compound & symmetry & theory & result \\
\hline
MgSc2SnO & P4/mmm & mBEEF & conventional cell volume (5 atoms) 98.00 Å³; volume per atom 19.60 Å³ \\
V3Mn4Ga & R-3m, rhombohedral & DFT (PBEsol) & conventional cell volume (hexagonal axes) 278.5 Å³; number of atoms in the cell 24 \\
Ag5Zn3 & P2/m, monoclinic & DFT (PBEsol) & conventional cell volume 124.6 Å³; number of formula units Z 1 \\
CoNiRhAl & I-4m2, tetragonal & DFT (PBEsol) & conventional cell volume (8 atoms) 95.34 Å³ \\